Calculated properties

At the r²SCAN+rVV10 level, the vanadium molybdenum bromide VMoBr$_6$ (P$\bar{3}$1m, No. 162) (remark: another spin order may be lower) shows a magnetic moment of 5.00 μB per formula unit. According to r²SCAN+rVV10, the lead copper oxide Pb$_4$CuO$_5$ (P4, No. 75) has a magnetic moment of 0.00 μB per formula unit. At the r2SCAN level, the lanthanum indium oxide La$_6$In$_2$O (Fm$\bar{3}$m, No. 225) shows a magnetic moment of 0.00 μB per formula unit. At the r2SCAN level, W$_2$SeS$_3$ (P6$_3$/mmc, No. 194) shows a magnetic moment of 0.00 μB per formula unit. At the r2SCAN level, the europium copper germanide EuCuGe$_3$ (I4mm, No. 107) (remark: another spin order may be lower) shows a magnetic moment of 6.93 μB per formula unit. According to r²SCAN+rVV10, MnSb$_3$C$_8$N$_8$H$_{20}$F$_{24}$ (P1, No. 1) has a magnetic moment of 0.00 μB per formula unit. According to r²SCAN+rVV10, K2Cd3Cl8 (R-3m) has a magnetic moment of 0.00 μB per formula unit. According to r2SCAN, the scandium silicide Sc$_2$Si (Cmcm, No. 63) has a magnetic moment of 0.00 μB per formula unit. At the r2SCAN level, SrCu (P63/mmc) shows a magnetic moment of 0.00 μB per formula unit. At the PBE level, the Hf-Zr-Ni-In compound Hf$_2$Zr$_2$Ni$_2$In$_5$ (P2/m, No. 10) shows a magnetic moment of 0.00 μB per formula unit. At the r²SCAN+rVV10 level, the potassium tin chloride KSn$_2$Cl$_5$ (I4/mcm, No. 140) shows a magnetic moment of 0.00 μB per formula unit. At the LDA level, the Ti-Pd-Zn compound TiPd$_3$Zn$_2$ (P4/mmm, No. 123) shows a magnetic moment of 0.00 μB per formula unit. At the r2SCAN level, shandite-type Co$_3$Sn$_2$S$_2$ (remark: the magnetic order is undecided) shows a magnetic moment of 1.00 μB per formula unit. At the r2SCAN level, the Sc-Mn-Ni compound ScMn$_3$Ni$_8$ (P3m1, No. 156) shows a magnetic moment of 15.98 μB per formula unit. At the r2SCAN level, AlIBr$_2$ (P3$_1$12, No. 151) shows a magnetic moment of 0.00 μB per formula unit. At the PBE level, the gold selenide Au$_2$Se (Pn$\bar{3}$m, No. 224) shows a magnetic moment of 0.00 μB per formula unit. At the HSE06 level, Na2BaSn (P63mc) shows a magnetic moment of 0.00 μB per formula unit. At the HSE06 level, NaLi(BF$_4$)$_2$ (R32, No. 155) shows a magnetic moment of 0.00 μB per formula unit. At the r²SCAN+rVV10 level, Cs$_2$BH$_4$ (P2$_1$/m, No. 11) shows a magnetic moment of 0.00 μB per formula unit. According to r2SCAN, Nb4GaC3 (P63/mmc) has a magnetic moment of 0.00 μB per formula unit. At the r2SCAN level, the potassium sodium copper fluoride KNaCu$_2$F$_6$ (P2/m, No. 10) shows a magnetic moment of 0.00 μB per formula unit. According to PBE0, OF$_2$ (oxygen difluoride) (Aea2, No. 41) has a magnetic moment of 0.00 μB per formula unit. At the LDA level, Fe9Co2Mn (P4/mmm) (remark: another spin order may be lower) shows a magnetic moment of 26.64 μB per formula unit. According to r²SCAN+D4, HgF$_2$ (mercury difluoride) (P$\bar{4}$2$_1$m, No. 113) has a magnetic moment of 0.00 μB per formula unit. At the r²SCAN+rVV10 level, Ti$_3$GeO$_8$ (Immm, No. 71) shows a magnetic moment of 0.00 μB per formula unit. At the PBE level, the Ca-Er-Ni compound CaErNi$_4$ (F$\bar{4}$3m, No. 216) (remark: 4f moments left out) shows a magnetic moment of 0.00 μB per formula unit. According to PBE, TaNbV2O8 (P-1) (remark: another spin order may be lower) has a magnetic moment of 4.00 μB per formula unit. At the r2SCAN level, the rubidium palladium germanide RbPd$_2$Ge$_2$ (I4/mmm, No. 139) shows a magnetic moment of 0.00 μB per formula unit. According to vdW-DF3-opt2, nine-layer rhombohedral barium ruthenium trioxide (remark: in its own antiferromagnetic order) has a magnetic moment of 0.00 μB per formula unit. According to r2SCAN, L12 Pt$_3$Fe (remark: not the ground state) has a magnetic moment of 4.77 μB per formula unit. According to r2SCAN, Mn4Fe5 (I4/mmm) has a magnetic moment of 0.00 μB per formula unit. At the r²SCAN+rVV10 level, Sr2MgGeTe (P63/mmc) shows a magnetic moment of 0.00 μB per formula unit.